Computed values

Task: estimate the PBEsol+DMFT result for a slab model of the (110) surface of FeCoAl2 (approximately 8 Å thick, with Ni on the outermost Co sites).
Answer: Sommerfeld constant 25.244 mJ/(mol K²)

Task: estimate the PBEsol+DMFT result for orthorhombic SrRh2SiGe [Fmm2] (ordered variant in Fmm2).
Answer: Sommerfeld constant 3.330 mJ/(mol K²)

Task: estimate the PBEsol+DMFT result for orthorhombic RuCu5Pd3 [Imm2].
Answer: Sommerfeld constant 29.781 mJ/(mol K²)

Task: estimate the PBEsol+DMFT result for a (001) slab of orthorhombic HfCoSi [Pnma] (d_slab = 3.5 Å).
Answer: Sommerfeld constant 6.858 mJ/(mol K²)

Task: estimate the PBEsol+DMFT result for orthorhombic Co5Ag3 [Pmm2] (cell parameters taken from Co5Pd3).
Answer: Sommerfeld constant 189.44 mJ/(mol K²)

Task: estimate the PBEsol+DMFT result for D022 VPt3.
Answer: Sommerfeld constant 17.344 mJ/(mol K²)

Q: What does PBEsol+DMFT give for monoclinic MnCrB8 [P2/m]?
A: The Sommerfeld constant is 13.10 mJ/(mol K²).

Q: What does PBEsol+DMFT give for orthorhombic TiWPtAl3 [Amm2]?
A: The Sommerfeld constant is 4.014 mJ/(mol K²).